{"formula": "SbAs2", "sg": "C2/m", "xc": "r2SCAN+rVV10", "unit-cell volume [Å³]": 327.4, "number of formula units Z": 4}
{"formula": "C5H4N2O3Te2", "sg": "P-1", "xc": "r2SCAN+D3(BJ)-ATM", "unit-cell volume (Z = 2) [Å³]": 443.8}
{"formula": "WS2", "sg": "P-62c", "xc": "vdW-DF3-opt2", "unit-cell volume (42 atoms) [Å³]": 783.3, "volume per atom [Å³]": 18.65}
{"formula": "SnCd4O5", "sg": "I4/mmm", "xc": "r2SCAN", "unit-cell volume (Z = 2) [Å³]": 276.0, "volume per atom [Å³]": 13.80}
{"formula": "wurtzite GaSb", "sg": "P63mc", "xc": "PBE", "unit-cell volume [Å³]": 119.7, "number of atoms in the cell": 4, "volume per atom [Å³]": 29.92}
{"formula": "NaNiO2 (sodium nickel oxide)", "sg": "P21/c", "xc": "MACE-MPA-0 (machine-learned potential)", "unit-cell volume [Å³]": 82.18, "number of formula units Z": 2}
{"formula": "Sn2Ti6P", "sg": "P-62m", "xc": "r2SCAN", "unit-cell volume (9 atoms) [Å³]": 157.2}
{"formula": "MgGa2Se4 (magnesium gallium selenide)", "sg": "I-4", "xc": "r2SCAN+rVV10", "unit-cell volume [Å³]": 351.3, "number of formula units Z": 2}
{"formula": "RhRu5", "sg": "Cm", "xc": "PBEsol", "unit-cell volume (Z = 2) [Å³]": 160.1}
{"formula": "MgCdTe2", "sg": "R3m", "xc": "PET-OMat-S (machine-learned potential)", "unit-cell volume (hexagonal axes) [Å³]": 425.1, "number of formula units Z": 3}
{"formula": "Co4PdPt", "sg": "Cm", "xc": "MACE-MPA-0 (machine-learned potential)", "unit-cell volume (12 atoms) [Å³]": 153.1}
{"formula": "UBi (uranium monobismuthide)", "sg": "Pm-3m", "xc": "r2SCAN", "unit-cell volume (2 atoms) [Å³]": 57.20, "volume per atom [Å³]": 28.60}
{"formula": "HfSiSe", "sg": "P4/nmm", "xc": "rVV10", "remark": "doubtful: it relaxed to a cell whose proportions differ from the given one's by over 8%", "unit-cell volume [Å³]": 116.7, "number of atoms in the cell": 6}
{"formula": "rock-salt SrSe", "sg": "Fm-3m", "xc": "PBEsol", "unit-cell volume [Å³]": 238.9, "number of atoms in the cell": 8}
{"formula": "AlNi6Nb", "sg": "P63/mmc", "xc": "r2SCAN", "unit-cell volume [Å³]": 184.3, "number of atoms in the cell": 16, "volume per atom [Å³]": 11.52}
{"formula": "La3Si", "sg": "Cmcm", "xc": "r2SCAN", "unit-cell volume [Å³]": 507.8, "number of atoms in the cell": 16}
{"formula": "In4Te2SeS", "sg": "Cm", "xc": "r2SCAN+D3(BJ)", "unit-cell volume [Å³]": 510.7, "number of formula units Z": 2, "volume per atom [Å³]": 31.92}
{"formula": "HfSeH2", "sg": "R3m", "xc": "HSE06", "unit-cell volume (hexagonal axes, 12 atoms) [Å³]": 143.0}
{"formula": "ScLiS2", "sg": "P-6m2", "xc": "PET-MAD-S 1.6 (machine-learned potential)", "unit-cell volume [Å³]": 83.68, "number of formula units Z": 1, "volume per atom [Å³]": 20.92}
{"formula": "PtPdMo", "sg": "Cmmm", "xc": "HSE06", "unit-cell volume [Å³]": 178.6, "number of atoms in the cell": 12}
{"formula": "MgInGa", "sg": "Amm2", "xc": "r2SCAN", "unit-cell volume [Å³]": 252.2, "number of formula units Z": 4}
{"formula": "Bi2Mg2Ca", "sg": "P-3m1", "xc": "PBE", "unit-cell volume (5 atoms) [Å³]": 153.3}
{"formula": "LiZn", "sg": "R-3m", "xc": "LDA", "unit-cell volume (hexagonal axes, Z = 3) [Å³]": 81.05}
{"formula": "IrRhGe2", "sg": "Pmn21", "xc": "revTPSS", "unit-cell volume (8 atoms) [Å³]": 119.1}